Formula & Space group & System & Method & Remark & Result \\
\hline
Na2SrMnI6 & R3 & - & r2SCAN+U+rVV10 shifted to the HSE06 gap & - & n_∞ 1.93; electronic contribution to the dielectric constant 3.73; n at 589 nm 1.99; double refraction at long wavelengths 0.003; birefringence at 589 nm 0.004; Abbe number 22 \\
monoclinic BaCuF7Zn & P21/c & element: Cu & r2SCAN+U+V & - & mean r2SCAN linear-response U 5.22 eV; metal–ligand ⟨V⟩ (LR, r2SCAN) 1.07 eV \\
tetragonal CmCr2Si2C & P4/mmm & - & r2SCAN & - & site magnetic moment (max.) 6.58 μB; saturation magnetization 1.39 T; magnitude of the spin polarization at the Fermi level 8 %; FM stabilisation energy against the most favourable competing order 9 meV per magnetic atom \\
triclinic F6H18N4O10S2Te2 & P1 & - & r2SCAN+rVV10 & - & convex hull distance ΔE_hull 0.0 meV per atom; energy of cohesion 3.72 eV/atom; ρ_calc 2.72 g/cc; E_form (SOC) -1.186 eV/atom \\
orthorhombic Ge5La2Ru3 & Ibam & hole carriers & r2SCAN + spin-orbit coupling & The undoped crystal's own electrons and holes change the coefficient by 10 μV/K or more up to 10²¹ per cm³ at 300 K, up to 10²¹ at 600 K and up to 10²¹ at 900 K, and the second set's often at heavier doping and lower temperature too. Those values hang on the overlap, and on giving electrons and holes the same relaxation time. HSE06 gives these bands no gap & thermopower S with 1e+18 carriers/cm³ at 900 K 1 μV K⁻¹; thermopower S with 1e+19 carriers/cm³ at 900 K 1 μV K⁻¹; thermopower S with 1e+20 carriers/cm³ at 900 K 3 μV K⁻¹; thermopower S with 1e+21 carriers/cm³ at 900 K 13 μV K⁻¹ \\
CrNb4S8 & P63/mmc & - & r2SCAN & metallic, and in good metals electrons carry most of the heat & bulk-to-shear modulus ratio 1.26; speed of longitudinal sound waves 5.96 km s⁻¹; shear wave velocity 3.70 km s⁻¹; Debye velocity 4.08 km s⁻¹; θ_Debye 464 K; minimum lattice thermal conductivity 1.1 W m⁻¹ K⁻¹ \\
orthorhombic O7WY3 & Cmcm & - & r2SCAN+U & - & Bader volume averaged over Y sites 12.3 Å3; Bader volume averaged over W sites 10.1 Å3; Bader volume averaged over O sites 13.8 Å3 \\
amorphous GeO2 & - & holes trapped by the film itself, mean over sites & HSE06 & this method failed its lab check; a learned potential made the glass & (2+/1+) CTL above the VBM 0.91 eV; (2+/1+) CTL below the CBM 4.32 eV; (1+/0) CTL above the VBM 0.50 eV; (1+/0) CTL below the CBM 4.72 eV; (2+/0) CTL above the VBM 0.70 eV; (2+/0) CTL below the CBM 4.52 eV \\
hexagonal AgCePb & P63mc & - & r2SCAN & - & DOS at E_F with SOC 0.05 per eV per atom \\
orthorhombic In4LiSr & Immm & - & r2SCAN+rVV10 & - & formation energy per atom -0.42 eV/atom \\
(010) monoclinic AgInTe3Zn surface & Cm & top layer AgInTe3Zn, then AgInTe3Zn & r2SCAN+rVV10 & - & outward relaxation of surface Ag atoms relative to the slab center -0.60 Å; outward relaxation of surface Zn atoms relative to the slab center -0.65 Å; outward relaxation of surface In atoms relative to the slab center -0.59 Å \\
Cs3Y2Br9 & R-3c & - & r2SCAN+rVV10 & - & theoretical lowest direct bandgap 4.35 eV \\
amorphous Ni50B40Mo10 & - & - & r2SCAN & a learned potential made the glass; this method failed its lab check & thermal conductivity κ at 600 K 9.16 W m⁻¹ K⁻¹ \\
triclinic C17H16N2 & P-1 & S_N center, site 2i at 0.17 0.87 0.19 & HSE06 & - & (1+/0) CTL above the VBM 0.84 eV; (1+/0) CTL below the CBM 2.74 eV; (0/1-) CTL above the VBM 3.37 eV; (0/1-) CTL below the CBM 0.21 eV \\
β-silicon carbide & - & nearest-neighbor V_Si–P_Si pair & HSE06 & P_Si–v_Si can rearrange into a lower defect; shallow levels aren't counted & lowest stable charge state -1 e \\
tetragonal Ge3IrLa & I4mm & - & r2SCAN + spin-orbit coupling & The undoped crystal's own electrons and holes change the coefficient by 10 μV/K or more up to 10²¹ per cm³ at 300 K, up to 10²¹ at 600 K and up to 10²¹ at 900 K, and the second set's often at heavier doping and lower temperature too. Those values hang on the overlap, and on giving electrons and holes the same relaxation time. HSE06 gives these bands no gap & S_a (undoped, 300 K) 0 μV K⁻¹; S_a (undoped, 600 K) -1 μV K⁻¹; S_a (undoped, 900 K) -3 μV K⁻¹; thermopower S (undoped, c direction, 300 K) 6 μV K⁻¹; thermopower S (undoped, c direction, 600 K) 11 μV K⁻¹; thermopower S (undoped, c direction, 900 K) 16 μV K⁻¹ \\